Task: estimate the r²SCAN+rVV10 result for F-43m GaN(110) on P-3m1 SrMg2As2(10-11).
Answer: W_sep 1.02 J/m2, minimum atom–atom distance between film and substrate 2.03 angstrom and interface dipole potential 1.46 eV

Task: estimate the r²SCAN+rVV10 result for the RuAl(110)–RuB₂(210) interface (remark: this method failed its lab check).
Answer: W_sep 3.81 J/m2, metal–substrate work of adhesion W_a (not exceeding 2σ_metal) 3.81 J/m2 and equilibrium contact angle 66 °

Q: What does r²SCAN+rVV10 give for the tetragonal Mo₂N(100)/orthorhombic TiGe₂(010) interface?
A: The W_sep is 2.70 J/m2, the minimum atom–atom distance between film and substrate is 1.90 angstrom and the contact potential difference is -0.55 eV.

Task: estimate the r²SCAN+rVV10 result for the B1 CdO(100)/monoclinic ZrO₂(111̄) interface.
Answer: W_sep 1.12 J/m2, minimum atom–atom distance between film and substrate 2.12 angstrom and interface dipole potential -1.67 eV

Q: What does r²SCAN+rVV10 give for the face-centered cubic Pt(111)/rhombohedral RbLaO₂(0001) interface (remark: this method failed a lab check: work of separation)?
A: The W_sep is 0.647 J/m2.

Task: estimate the r²SCAN+rVV10 result for P42/mnm IrO2(100) on Fm-3m Cu(110).
Answer: W_sep 2.41 J/m2, minimum atom–atom distance between film and substrate 1.92 angstrom and contact potential difference 1.56 eV

Task: estimate the r²SCAN+rVV10 result for the cubic PbTe(110)/cubic LaAlO₃(110) interface.
Answer: W_sep 0.61 J/m2, minimum atom–atom distance between film and substrate 2.31 angstrom and interface dipole potential 0.14 eV

Q: What does r²SCAN+rVV10 give for the tetragonal PbTiO₃(100)/rhombohedral BiI₃(011̄2) interface?
A: The W_sep is 0.32 J/m2, the minimum atom–atom distance between film and substrate is 2.75 angstrom and the interface dipole potential is -0.27 eV.